DFT results

crystal & space group & method & distance to the next valence band [eV] \\
\hline
SrCuN & C2/c, #15 & r2SCAN & 0.00 \\
C11H15NO & P-1, #2 & r2SCAN+rVV10 & 0.01 \\